Calculated properties

## amorphous C86B8Si6 at 2.367 g/cm³
r²SCAN+rVV10 results
remark: a learned potential made the glass
Young's modulus: 269 GPa
⟨CN⟩: 3.25
mean bond distance: 1.531 Å
energy of formation from the elements: 0.532 eV per atom
pressure: 0.52 GPa

## intermetallic Rb5InPb8 in R-3m, no. 166, positive charge carriers (holes)
r²SCAN + spin-orbit coupling results
remark: The undoped crystal's own electrons and holes change the coefficient by 10 μV/K or more up to 10¹⁹ per cm³ at 600 K and up to 10²⁰ at 900 K, and the second set's often at heavier doping and lower temperature too. Those values hang on the gap, and on giving electrons and holes the same relaxation time. r2SCAN usually makes a gap too narrow. HSE06 gives these bands a gap of 0.50 eV
Seebeck coefficient α for a doping density of 1e+19/cm³ at 900 K: 75 μV/K
Seebeck coefficient α for a doping density of 1e+20/cm³ at 900 K: 242 μV/K
Seebeck coefficient α for a doping density of 1e+21/cm³ at 900 K: 83 μV/K

## beryllium cadmium selenide BeCdSe2 in P-4m2, no. 115, +1% biaxial strain in the (001) plane
PET-MAD-S 1.6+D3(BJ) (machine-learned potential) results
average volume per atom: 22.3 Å3/atom

## Sr2MgMoO6 in I4/m, (100) surface, ending in O over O, from the bulk band edges
HSE06 hybrid DFT results
surface ionization energy: 7.15 eV

## thallium zirconium fluoride Tl2ZrF6 in P-3m1, no. 164, +3% biaxial strain in the (0001) plane, other dimensions held
TASK results
computed band gap: 7.29 eV

## VOCl in Pmmn, no. 59, at 300 K
r²SCAN+U+rVV10 results
κ_L: 15 W/mK
monoisotopic lattice thermal conductivity: 15 W/mK
lattice thermal conductivity at a grain size of 100 nm: 8.8 W/mK
lattice thermal diffusivity: 7.2 mm²/s
isochoric heat capacity Cv: 2.06 MJ/(m³ K)
specific-heat-weighted anharmonic phonon linewidth in percent of frequency: 1.4

## lanthanum aluminum germanide LaAl3Ge2 in P63/mmc, no. 194
r2SCAN meta-GGA results
shear elastic modulus: 33.1 GPa
Young's modulus: 86.3 GPa
Poisson's ratio ν: 0.30
mass per unit volume: 5.04 g/cm3
bulk modulus under hydrostatic loading: 73.6 GPa
A_U: 1.5

## AgCuP2O6 in C2/c, no. 15
r2SCAN meta-GGA results
principal component of the electric field gradient at the phosphorus site: -7.47 ×10²¹ V/m²
η_Q(P): 0.51

## cerium iron carbide Ce2Fe17C3 in R-3m, no. 166
r2SCAN meta-GGA results
minimum Fe–C interatomic distance: 1.91 Å
shortest Fe–Fe distance: 2.41 Å
minimum Ce–C interatomic distance: 2.54 Å

## Tb2S3 in Pnma, interstitial Li, in the growth that favours it most
r²SCAN with HSE06 band edges results
remark: Its formation energy is below zero at every Fermi level, so either the crystal takes up this defect in bulk, or a competing phase that would limit it isn't listed
ΔH_f (E_F = E_VBM + E_g/2): -0.77 eV

## Rb2W2O7 in P21/c
r2SCAN meta-GGA results
magnetic moment per atom: 0.00 Bohr magnetons per atom

## CuCdCr4Se8 in F-43m
r2SCAN meta-GGA results
shear elastic modulus: 23.7 GPa
Young's modulus: 64.3 GPa
Poisson's ratio ν: 0.36
mass per unit volume: 5.66 g/cm3
bulk modulus under hydrostatic loading: 74.7 GPa
A_U: 0.02